Calculated properties

* RbIrOsO6 (Imma): DFT-r2SCAN conventional cell volume (36 atoms) 514.1 Å³
* SrS3O9 (C2): DFT-HSE06 cell volume V 466.4 Å³, number of atoms in the cell 26
* CrF2 (P21/c): DFT-PBEsol unit cell volume (6 atoms) 78.06 Å³
* CaNi2Ga (R-3m): DFT-PBEsol unit cell volume (hexagonal axes) 209.9 Å³, number of atoms in the cell 12, volume per atom 17.49 Å³